Calculated properties

## tetragonal P4SiSnZn2 in No. 82
DD-RSH-CAM+SOC results
computed E_gap: 1.96 eV

## Cs2TaNiS4 in Fddd
hybrid DFT (HSE06) results
computed E_gap: 2.58 eV

## Y3Mg8 in R-3m
DFT (r2SCAN) results
computed E_gap: 0.00 eV

## NiCo4Pd in P2/m
DFT-LDA results
computed E_gap: 0.00 eV

## orthorhombic Al2Cu3Ir in No. 65
DFT (r2SCAN) results
computed E_gap: 0.00 eV

## orthorhombic Ga2ScSr in No. 38
hybrid DFT (HSE06) results
computed E_gap: 0.00 eV

## orthorhombic Cu2GeSe3
hybrid DFT (HSE06) results
computed E_gap: 0.09 eV
measured: band gap 0.78 eV (direct)

## tetragonal Ba5Ca in No. 123
DFT (r2SCAN) results
computed E_gap: 0.00 eV

## KCu2IBr2 in P21/m
hybrid DFT (HSE06) results
computed E_gap: 3.30 eV

## rhombohedral MgO in No. 160, on the lattice of ZnO
DFT (PBEsol) results
computed E_gap: 3.60 eV
measured: unstrained MgO (Fm-3m): band gap 7.6 eV

## tetragonal Al2Br2Li3SbTe2 in No. 119
r2SCAN+rVV10 results
computed E_gap: 1.86 eV

## C12H24N10O8Zn in P-1
r2SCAN+rVV10 results
computed E_gap: 3.44 eV

## monoclinic Bi4Rh7S4 in No. 12
DFT (r2SCAN) results
computed E_gap: 0.00 eV

## orthorhombic MgO3Sn in No. 63
HLE17 results
computed E_gap: 2.54 eV
measured: MgO3Sn (phase not stated): optical gap 3.38 eV (film, direct allowed, spray-deposited from 1:1 Mg:Sn solution, annealed at 500 C, Tauc plot)

## K3SrAc2O6 in C2/m
DFT (r2SCAN) results
computed E_gap: 0.00 eV

## Sm(OH)2Br in P21/m
hybrid DFT (HSE06) results
remark: 4f levels left out
computed E_gap: 5.39 eV

## Sn7C in Pm, +3.6% shear strain between [001] and [010]
hybrid DFT (HSE06) results
computed E_gap: 0.00 eV

## orthorhombic AuRh6Ti5 in No. 71
DFT (r2SCAN) results
computed E_gap: 0.00 eV

## tetragonal FeI4Li in No. 82
DFT (r2SCAN) results
computed E_gap: 1.45 eV

## monoclinic GeHfSiW in No. 11
optB88-vdW results
computed E_gap: 0.00 eV

## rhombohedral Br4Na6O in No. 167
hybrid DFT (HSE06) results
computed E_gap: 3.19 eV

## antifluorite ORb2 in No. 225
hybrid DFT (HSE06) results
computed E_gap: 2.68 eV

## monoclinic InLaSe2 in No. 4
hybrid DFT (HSE06) results
computed E_gap: 0.55 eV

## monoclinic Cs2Hg2PbTe4 in No. 12
hybrid DFT (HSE06) results
computed E_gap: 1.10 eV

## Mo2Se3S in P3m1
GW (G0W0@r2SCAN) results
computed E_gap: 1.17 eV

## orthorhombic Ce3Li4Sn4 in No. 71
hybrid DFT (HSE06) results
computed E_gap: 0.00 eV

## monoclinic Gd2OS2 in No. 14
DFT (r2SCAN) results
computed E_gap: 2.73 eV

## trigonal Br6KLiPu in No. 163
hybrid DFT (HSE06) results
computed E_gap: 2.23 eV

## Ca4Mg4Sn3Ge in I4mm
hybrid DFT (HSE06) results
computed E_gap: 0.22 eV

## orthorhombic AuC2Nb4 in No. 63
DFT (r2SCAN) results
computed E_gap: 0.00 eV

## tetragonal GeO3Ti in No. 99, at 12 GPa
hybrid DFT (HSE06) results
computed E_gap: 2.59 eV

## Cs2CoCl4 in Pnma
r2SCAN+U+rVV10 results
computed E_gap: 3.68 eV